First-principles data

BaZn(SO4)2 in P-3 was studied in r2SCAN meta-GGA, where its energy above hull equals 9 meV/atom, its cohesive energy equals 4.68 eV/atom and its density equals 4.10 g/cm³.

Within r2SCAN+U, Li2FeP2O7 in C2/c is found to have an energy above hull of 21 meV/atom and a density of 2.65 g/cm³.

Within r2SCAN meta-GGA, Sm3BiO7 in Cmcm (remark: 4f levels left out) is found to have an energy above hull of 0.0 meV/atom, a density of 7.94 g/cm³ and a formation energy with spin-orbit coupling of -2.888 eV/atom.

Within r2SCAN meta-GGA, CsSmO2 in P63/mmc (remark: 4f levels left out) is found to have an energy above hull of 0.0 meV/atom and a density of 6.70 g/cm³.

Within r2SCAN+rVV10, Ba4Pd in C2/c is found to have an energy above hull of 0.0 meV/atom, a cohesive energy of 2.93 eV/atom and a density of 4.07 g/cm³.

Within r2SCAN+rVV10, RbAgOsBr6 in C2 is found to have an energy above hull of 84 meV/atom, a cohesive energy of 3.00 eV/atom, a density of 4.75 g/cm³ and a formation energy with spin-orbit coupling of -0.623 eV/atom.

Within r2SCAN meta-GGA, K5CmO5 in C2/m is found to have an energy above hull of 0.0 meV/atom, a cohesive energy of 3.81 eV/atom, a density of 4.13 g/cm³, a net moment of 0.00 μB per formula unit and a formation energy with spin-orbit coupling of -1.825 eV/atom.

Y4ZnGe3 in Pmm2 was studied in r2SCAN meta-GGA, where its energy above hull equals 62 meV/atom, its cohesive energy equals 4.56 eV/atom and its density equals 5.75 g/cm³.